According to r²SCAN+U, Co3O8Ti in No. 186 has an E_hull of 176 meV atom⁻¹ and a density of 4.91 g/cm3.
According to r²SCAN, CdAlIO6 in P-31c has an E_hull of 0.0 meV atom⁻¹, an E_coh per atom of 3.98 eV/atom, a density of 5.70 g/cm3 and a DFT+SOC formation energy of -1.418 eV/atom.
At the r²SCAN+rVV10 level, C6H4BClF3NO2 in No. 15 shows an E_hull of 339 meV atom⁻¹, an E_coh per atom of 5.06 eV/atom and a density of 1.84 g/cm3.
According to r²SCAN+rVV10, AgBiI4O12 in No. 9 has an E_hull of 3 meV atom⁻¹, an E_coh per atom of 3.07 eV/atom, a density of 6.10 g/cm3 and a DFT+SOC formation energy of -0.480 eV/atom.